Simulation summary

When monoclinic Cu1 Sc1 Se1 Te1 [P21/m] (temperature: 300) is calculated with self-consistent phonons (a learned potential corrected by r2SCAN, on DFT's structure as the potential relaxed it when warm), the minimum static SCPH frequency in the supercell at 300 K with a machine-learned potential corrected to r2SCAN is 23 cm^-1, the lowest static phonon frequency among unit-cell-doubling modes at 300 K from SCPH using an r²SCAN-corrected interatomic potential is 28 cm^-1, the lowest static optical phonon frequency at Γ (SCPH, r²SCAN-corrected potential, 300 K) is 66 cm^-1, the static ω of the lowest optical phonon at Γ (if polar, T = 300 K, SCPH, r²SCAN-corrected ML potential) is 66 cm^-1, the anharmonicity measure σ at 300 K from SCPH with an r2SCAN-corrected potential is 0.28 and the SCPH volume V at T = 300 K with an interatomic potential corrected to the r2SCAN level is 24.90 Å³ per atom. We ran self-consistent phonons (a learned potential corrected by r2SCAN+rVV10, on DFT's structure as the potential relaxed it when warm) on trigonal Ir1 K1 Te2 [P-3m1] (temperature: 300) and found that its minimum static SCPH frequency in the supercell at 300 K with a machine-learned potential corrected to r2SCAN is 27 cm^-1, its lowest static phonon frequency among unit-cell-doubling modes at 300 K from SCPH using an r²SCAN-corrected interatomic potential is 27 cm^-1, its lowest static optical phonon frequency at Γ (SCPH, r²SCAN-corrected potential, 300 K) is 95 cm^-1, its static ω of the lowest optical phonon at Γ (if polar, T = 300 K, SCPH, r²SCAN-corrected ML potential) is 95 cm^-1, its degree of anharmonicity at 300 K (SCPH, machine-learned potential corrected to r2SCAN+rVV10) is 0.18 and its SCPH volume V at T = 300 K with an interatomic potential corrected to the r2SCAN level is 28.05 Å³ per atom. We ran self-consistent phonons (a learned potential corrected by r2SCAN, on DFT's structure as the potential relaxed it when warm) on orthorhombic Hf3 Pt3 Sb2 Zn1 [Imm2] (temperature: 300) and found that its minimum static SCPH frequency in the supercell at 300 K with a machine-learned potential corrected to r2SCAN is 24 cm^-1, its lowest static phonon frequency among unit-cell-doubling modes at 300 K from SCPH using an r²SCAN-corrected interatomic potential is 46 cm^-1, its lowest static optical phonon frequency at Γ (SCPH, r²SCAN-corrected potential, 300 K) is 82 cm^-1, its anharmonicity measure σ at 300 K from SCPH with an r2SCAN-corrected potential is 0.15, its SCPH volume V at T = 300 K with an interatomic potential corrected to the r2SCAN level is 20.88 Å³ per atom and its SCPH lattice vibrational free energy at 300 K (r2SCAN-corrected machine-learned force field) is -36.5 meV/atom. We ran self-consistent phonons (a learned potential corrected by r2SCAN, on DFT's structure as the potential relaxed it when warm) on monoclinic cesium dititanate (Cs2Ti2O5) [C2/m] (temperature: 300) and found that its minimum static SCPH frequency in the supercell at 300 K with a machine-learned potential corrected to r2SCAN is 31 cm^-1, its lowest static phonon frequency among unit-cell-doubling modes at 300 K from SCPH using an r²SCAN-corrected interatomic potential is 36 cm^-1, its lowest static optical phonon frequency at Γ (SCPH, r²SCAN-corrected potential, 300 K) is 47 cm^-1, its anharmonicity measure σ at 300 K from SCPH with an r2SCAN-corrected potential is 0.21, its SCPH volume V at T = 300 K with an interatomic potential corrected to the r2SCAN level is 18.22 Å³ per atom and its SCPH lattice vibrational free energy at 300 K (r2SCAN-corrected machine-learned force field) is 17.4 meV/atom. We ran self-consistent phonons (a learned potential corrected by r2SCAN, on DFT's structure as the potential relaxed it when warm) on rhombohedral B1 Ba4 H2 N3 [R-3m] (temperature: 300) and found that its minimum static SCPH frequency in the supercell at 300 K with a machine-learned potential corrected to r2SCAN is 15 cm^-1, its lowest static phonon frequency among unit-cell-doubling modes at 300 K from SCPH using an r²SCAN-corrected interatomic potential is 15 cm^-1, its lowest static optical phonon frequency at Γ (SCPH, r²SCAN-corrected potential, 300 K) is 23 cm^-1, its static ω of the lowest optical phonon at Γ (if polar, T = 300 K, SCPH, r²SCAN-corrected ML potential) is 23 cm^-1, its anharmonicity measure σ at 300 K from SCPH with an r2SCAN-corrected potential is 0.25 and its SCPH lattice vibrational free energy at 300 K (r2SCAN-corrected machine-learned force field) is 13.2 meV/atom. We ran self-consistent phonons (a learned potential corrected by r2SCAN, on DFT's structure as the potential relaxed it when warm) on elpasolite Cs2KLuF6 (temperature: 300) and found that its minimum static SCPH frequency in the supercell at 300 K with a machine-learned potential corrected to r2SCAN is 26 cm^-1, its lowest static phonon frequency among unit-cell-doubling modes at 300 K from SCPH using an r²SCAN-corrected interatomic potential is 42 cm^-1, its lowest static optical phonon frequency at Γ (SCPH, r²SCAN-corrected potential, 300 K) is 39 cm^-1, its anharmonicity measure σ at 300 K from SCPH with an r2SCAN-corrected potential is 0.32, its SCPH volume V at T = 300 K with an interatomic potential corrected to the r2SCAN level is 20.96 Å³ per atom and its SCPH lattice vibrational free energy at 300 K (r2SCAN-corrected machine-learned force field) is -35.4 meV/atom. When beta-BaZn2P2 (temperature: 300) is calculated with self-consistent phonons (a learned potential corrected by r2SCAN, on DFT's structure as the potential relaxed it when warm), the minimum static SCPH frequency in the supercell at 300 K with a machine-learned potential corrected to r2SCAN is 24 cm^-1, the lowest static phonon frequency among unit-cell-doubling modes at 300 K from SCPH using an r²SCAN-corrected interatomic potential is 43 cm^-1, the lowest static optical phonon frequency at Γ (SCPH, r²SCAN-corrected potential, 300 K) is 67 cm^-1, the static ω of the lowest optical phonon at Γ (if polar, T = 300 K, SCPH, r²SCAN-corrected ML potential) is 67 cm^-1, the anharmonicity measure σ at 300 K from SCPH with an r2SCAN-corrected potential is 0.27 and the SCPH lattice vibrational free energy at 300 K (r2SCAN-corrected machine-learned force field) is -28.6 meV/atom. We ran self-consistent phonons (a learned potential corrected by r2SCAN, on DFT's structure as the potential relaxed it when warm) on cubic Be2 F7 Sc1 [Pa-3] (temperature: 300) and found that its minimum static SCPH frequency in the supercell at 300 K with a machine-learned potential corrected to r2SCAN is -8 cm^-1, its lowest static phonon frequency among unit-cell-doubling modes at 300 K from SCPH using an r²SCAN-corrected interatomic potential is -8 cm^-1, its lowest static optical phonon frequency at Γ (SCPH, r²SCAN-corrected potential, 300 K) is 50 cm^-1, its lattice anharmonicity σ for thermal plus zero-point displacements at 300 K by SCPH with an r2SCAN-corrected machine-learning force field is 0.30, its SCPH volume V at T = 300 K with an interatomic potential corrected to the r2SCAN level is 14.71 Å³ per atom and its SCPH lattice vibrational free energy at 300 K (r2SCAN-corrected machine-learned force field) is 39.7 meV/atom. When trigonal Ca1 N2 Zn2 [P-3m1] (temperature: 300) is calculated with self-consistent phonons (a learned potential corrected by r2SCAN, on DFT's structure as the potential relaxed it when warm), the minimum static SCPH frequency in the supercell at 300 K with a machine-learned potential corrected to r2SCAN is 53 cm^-1, the lowest static phonon frequency among unit-cell-doubling modes at 300 K from SCPH using an r²SCAN-corrected interatomic potential is 90 cm^-1, the lowest static optical phonon frequency at Γ (SCPH, r²SCAN-corrected potential, 300 K) is 151 cm^-1, the anharmonicity measure σ at 300 K from SCPH with an r2SCAN-corrected potential is 0.24, the SCPH volume V at T = 300 K with an interatomic potential corrected to the r2SCAN level is 12.43 Å³ per atom and the SCPH lattice vibrational free energy at 300 K (r2SCAN-corrected machine-learned force field) is 22.1 meV/atom. When Rb2Ca2SbAs [P4mm] (temperature: 300) is calculated with self-consistent phonons (a learned potential corrected by r2SCAN+rVV10, on DFT's structure as the potential relaxed it when warm), the minimum static SCPH frequency in the supercell at 300 K with a machine-learned potential corrected to r2SCAN is 22 cm^-1, the lowest static phonon frequency among unit-cell-doubling modes at 300 K from SCPH using an r²SCAN-corrected interatomic potential is 22 cm^-1, the lowest static optical phonon frequency at Γ (SCPH, r²SCAN-corrected potential, 300 K) is 44 cm^-1, the static ω of the lowest optical phonon at Γ (if polar, T = 300 K, SCPH, r²SCAN-corrected ML potential) is 44 cm^-1, the degree of anharmonicity at 300 K (SCPH, machine-learned potential corrected to r2SCAN+rVV10) is 0.22 and the SCPH volume V at T = 300 K with an interatomic potential corrected to the r2SCAN level is 38.01 Å³ per atom.